First-principles data

| crystal | symmetry | case | theory | result |
|---|---|---|---|---|
| Th2S5 | Pbcn, #60 | P dopant on a S site, 8d (0.1, 0.4, 0.15), at the defect's most favourable chemical potentials | r2SCAN with HSE06 band edges | formation energy (E_F = E_g/2) 1.60 eV |
| Au10Zn2Bi | Fmmm, #69 | - | r2SCAN | Au-5d N(E_F) per eV per Au atom 0.085; Zn-3d N(E_F) per eV per Zn atom 0.006; Bi-6s N(E_F) per eV per Bi atom 0.008; Bi-6p N(E_F) per eV per Bi atom 0.99 |
| Hf2Zn2Al | P4/mbm, #127 | - | r2SCAN | Hf-5d N(E_F) per eV per Hf atom 0.83; Zn-3d N(E_F) per eV per Zn atom 0.018; Al-3p N(E_F) per eV per Al atom 0.17 |
| YInSiGeO7 | P1, #1 | - | HSE06 | average nearest-neighbor distance around Si (CN = 4) 1.635 angstrom |